Calculations on Ga2Al2BP5 [R3m] with PET-OMAD-S (machine-learned potential) yield a bulk modulus of 89 GPa.
Calculations on Sr2Cu2SeSF2 [P4mm] with r²SCAN yield a bulk modulus of 70 GPa.
With r2SCAN+rVV10, we obtain for Hf2TeS6 [C2/m, #12] a bulk modulus of 35 GPa.
With r2SCAN+rVV10, we obtain for Ag2MnGeTe4 [Pmn21, #31] a bulk modulus of 44 GPa.
With r2SCAN+rVV10, we obtain for AgSbP2S6 [P-1] a bulk modulus of 22 GPa.
With r²SCAN, we obtain for Ti2Te3 [C2/m] a bulk modulus of 47 GPa.
With GGA-PBEsol, we obtain for CaNbNO2 [P4mm, #99] a bulk modulus of 101 GPa.
Calculations on YRu4As12 [Im-3, #204] with r²SCAN yield a bulk modulus of 137 GPa.
Calculations on Y2InSi2 [P4/mbm, #127] with r²SCAN yield a bulk modulus of 78 GPa.
Calculations on Pd4TeS [P-6m2, #187] (m/n superlattice, m = 1, n = 1) with r²SCAN yield a bulk modulus of 129 GPa.
With r²SCAN, we obtain for Mn3TiS6 [R3] a bulk modulus of 84 GPa.
Calculations on C2N3S3 [P21/c] with r2SCAN+rVV10 yield a bulk modulus of 15 GPa.
Calculations on HfPd7 [Fm-3m, #225] with r²SCAN yield a bulk modulus of 187 GPa.
With r²SCAN, we obtain for La2MnNiSi4 [Amm2, #38] a bulk modulus of 100 GPa.
Calculations on BeCdGe2As4 [I-4] with r²SCAN yield a bulk modulus of 68 GPa.
Calculations on Cu4Au4Ge [I4/mmm, #139] with r²SCAN yield a bulk modulus of 140 GPa.
Calculations on MgInGaSe4 [I-4, #82] with r2SCAN+rVV10 yield a bulk modulus of 37 GPa.
Calculations on CsAuHgTe2 [Cmme, #67] with r²SCAN yield a bulk modulus of 16 GPa.
With PET-MAD-S 1.6+D3(BJ) (machine-learned potential), we obtain for Zr5SSe9 [Cm] a bulk modulus of 36 GPa.
Calculations on Ba2NiRuO6 [Fm-3m] with r2SCAN+U yield a bulk modulus of 143 GPa.
With HSE, we obtain for Ni3Zn3Ga [R-3m, #166] a bulk modulus of 131 GPa.
With GGA-PBEsol, we obtain for In2Ga5P3Sb4 [R3m, #160] a bulk modulus of 58 GPa.
With r²SCAN, we obtain for Sr3In4 [Immm, #71] a bulk modulus of 30 GPa.
With r²SCAN, we obtain for ScRhGa [P-62m, #189] a bulk modulus of 131 GPa.
Calculations on C5H9LiO2 [P21/c, #14] with r2SCAN+rVV10 yield a bulk modulus of 13 GPa.
With r²SCAN, we obtain for NaAgAl2F8 [P21/m, #11] a bulk modulus of 65 GPa.
Calculations on CaZnIn3 [I4mm, #107] with r²SCAN yield a bulk modulus of 50 GPa.
With r2SCAN+rVV10, we obtain for Ag2CuAsTe4 [I-42m, #121] a bulk modulus of 52 GPa.
With r²SCAN, we obtain for Sc4CSe3 [Cmmm, #65] a bulk modulus of 99 GPa.
Calculations on Rb2Na4Ag2SO3 [Pm] with HSE yield a bulk modulus of 29 GPa.
Calculations on CeRu4Sn6 [I-42m, #121] with r²SCAN yield a bulk modulus of 126 GPa.
Calculations on La2Ir3CuP4 [P-4m2, #115] with r²SCAN yield a bulk modulus of 162 GPa.